crystal  symmetry  functional  hole density-of-states effective mass [m_e]  effective density of states in the valence band at 300 K [cm^-3]  energy separation to the next valence band of the same spin [eV]
GdIBr  Pm  r²SCAN+rVV10  7.2  4.8e+20  0.10